Within r²SCAN, holmium digallide in P6/mmm, no. 191 is found to have a mean interband ε2 from 800 to 2500 nm of 9.6.
Within r²SCAN, Y3PtAl3Sn2 in P-62m, no. 189 is found to have a mean interband ε2 from 800 to 2500 nm of 14.
Y6Ni2Ir in Immm, no. 71 was studied in r²SCAN, where its mean interband ε2 from 800 to 2500 nm equals 34.
MgIr5Al4 in P4/mmm was studied in r²SCAN, where its mean interband ε2 from 800 to 2500 nm equals 19.
Sc6SnAs3P2 in C2/m, no. 12 was studied in r²SCAN, where its mean interband ε2 from 800 to 2500 nm equals 15.
ScTiCu4ZnAl in P4/mmm, no. 123 was studied in r²SCAN, where its mean interband ε2 from 800 to 2500 nm equals 33.
Within r²SCAN, Hf3Cu4Si2 in P-62m, no. 189 is found to have a mean interband ε2 from 800 to 2500 nm of 26.
Ta2VB2 in P4/mbm, no. 127 was studied in r²SCAN, where its mean interband ε2 from 800 to 2500 nm equals 35.
ScZrC in C2/m was studied in r²SCAN, where its mean interband ε2 from 800 to 2500 nm equals 20.
Within r²SCAN, Ca3RhGe3 in Cmcm, no. 63 is found to have a mean interband ε2 from 800 to 2500 nm of 16.
Within r²SCAN, SrCu4BiP2 in P4/mmm, no. 123 is found to have a mean interband ε2 from 800 to 2500 nm of 25.
Within r²SCAN, Au2ZrSn in P4/mmm is found to have a mean interband ε2 from 800 to 2500 nm of 26.
BaAu2AlSe4 in I222, no. 23 was studied in r2SCAN+rVV10, where its mean interband ε2 from 800 to 2500 nm equals 5.8.
Zr5Ga2Sb in I4/mcm, no. 140 was studied in r²SCAN, where its mean interband ε2 from 800 to 2500 nm equals 33.
SrGa3Ge in I4mm, no. 107 was studied in r²SCAN, where its mean interband ε2 from 800 to 2500 nm equals 32.
Zr5GeBi2 in Pbam, no. 55 was studied in r²SCAN, where its mean interband ε2 from 800 to 2500 nm equals 34.
Ca3Y3Sn4 in Amm2, no. 38 was studied in r²SCAN, where its mean interband ε2 from 800 to 2500 nm equals 20.
Y2RuGa6 in P-3m1, no. 164 was studied in r²SCAN, where its mean interband ε2 from 800 to 2500 nm equals 46.
Within r²SCAN, V4Mn3Ni in Pmmm is found to have a mean interband ε2 from 800 to 2500 nm of 28.
LaZn2Ga2 in I4/mmm was studied in r²SCAN, where its mean interband ε2 from 800 to 2500 nm equals 24.
HfTi3Ru4 in Pmmm, no. 47 was studied in r²SCAN, where its mean interband ε2 from 800 to 2500 nm equals 18.
La4CO3 in P2/c was studied in r²SCAN, where its mean interband ε2 from 800 to 2500 nm equals 2.4.
Within r²SCAN, SrNiCuAl5 in Imm2 is found to have a mean interband ε2 from 800 to 2500 nm of 26.
NbTe3 in Cmcm, no. 63 was studied in r2SCAN+rVV10, where its mean interband ε2 from 800 to 2500 nm equals 14.
VWRh6 in P-6m2, no. 187 was studied in r²SCAN, where its mean interband ε2 from 800 to 2500 nm equals 43.
Ca2LaGa6 in P6/mmm was studied in r²SCAN, where its mean interband ε2 from 800 to 2500 nm equals 25.
Within r²SCAN, Mg2CoSi2 in C2/m, no. 12 is found to have a mean interband ε2 from 800 to 2500 nm of 29.
Within r²SCAN, Sc2Fe5C4 in Fmmm, no. 69 is found to have a mean interband ε2 from 800 to 2500 nm of 27.
Hf3TaC2As2 in P3m1, no. 156 was studied in r²SCAN, where its mean interband ε2 from 800 to 2500 nm equals 24.
Within r²SCAN, ZrNiSb in Pnma, no. 62 is found to have a mean interband ε2 from 800 to 2500 nm of 27.
RuRhPt2 in R3m was studied in r²SCAN, where its mean interband ε2 from 800 to 2500 nm equals 93.
Within r²SCAN, Ca2RhAl3 in R-3m is found to have a mean interband ε2 from 800 to 2500 nm of 38.